Simulation summary

Crystal; Space group; Theory; Result
Sc4TaNb3O16; Pmm2; PBEsol; "cell volume 282.5 Å³; number of formula units Z 1; volume per atom 11.77 Å³"
MgZn2O3; P-3m1; MACE-MPA-0 (machine-learned potential); "volume of the conventional unit cell 120.3 Å³; number of atoms in the cell 12; volume per atom 10.02 Å³"
Ca4Ir2PdPtZn2; Cm, #8; optPBE-vdW; "volume of the conventional unit cell 422.6 Å³; number of formula units Z 2"
Li6SiWS8; P-42m; PBE; "cell volume (Z = 1) 437.5 Å³; volume per atom 27.34 Å³"